Simulation summary

## Nd₁₃Co₁₈H₂₄ (neodymium cobalt hydride) [P4/mmm]
r2SCAN results
volume of the unit cell: 740.3 Å³
number of formula units Z: 1

## AlB₆N₆P [Fmm2]
GFN1-xTB (tight binding) results
cell volume V (Z = 4): 646.1 Å³

## Ir3PtGa4 [P4/mmm]
vdW-DF2 results
unit cell volume: 127.9 Å³
number of atoms in the cell: 8

## intermetallic La₃Hg₂Sn₄ [C2/m]
HSEsol+SOC results
volume of the unit cell: 506.4 Å³
number of formula units Z: 2

## intermetallic Fe₅CoNi₄ [C2/m]
PBE results
unit cell volume: 226.0 Å³
number of formula units Z: 2

## BeSnF₄ (beryllium tin fluoride) [P2₁/m]
r²SCAN+rVV10 results
unit cell volume: 166.1 Å³
number of atoms in the cell: 12
volume per atom: 13.84 Å³

## LaY₂LuO₆ (lanthanum yttrium lutetium oxide) [P3m1]
MACE-MPA-0 (machine-learned potential) results
cell volume: 142.2 Å³
number of formula units Z: 1
volume per atom: 14.22 Å³

## TlCdVO₄ (thallium cadmium vanadium oxide) [R3]
r2SCAN results
unit cell volume (hexagonal axes, 21 atoms): 402.1 Å³
volume per atom: 19.15 Å³

## NaMnAsO₄ [I4̄]
HSE06 results
cell volume V (Z = 2): 223.6 Å³

## Sr2Al6O11 [Pnnm]
r2SCAN results
volume of the conventional unit cell (76 atoms): 899.8 Å³

## intermetallic BaPdZn [P4/nmm]
PBEsol results
unit-cell volume: 149.5 Å³
number of formula units Z: 2
volume per atom: 24.91 Å³

## ZrAlSb (zirconium aluminum antimonide) [Pnma]
PBEsol results
unit cell volume: 247.9 Å³
number of formula units Z: 4